Crystal, Space group, Case, Theory, Remark, Result
Mg2PN3, Cmc21, Li_Mg defect, "r²SCAN, against HSE06's band edges", -, ionisation energy of the defect's deepest level with respect to the closer band edge 0.63 eV; acceptor ionization energy ΔEA from the valence band edge 0.63 eV
chalcopyrite CdSnSb2, -, H_i defect, a hydrogen-like model (on r²SCAN+rVV10's band mass), a hydrogen-like estimate, ionisation energy of the defect's deepest level with respect to the closer band edge 0.00 eV; donor CTL below the CB minimum 0.00 eV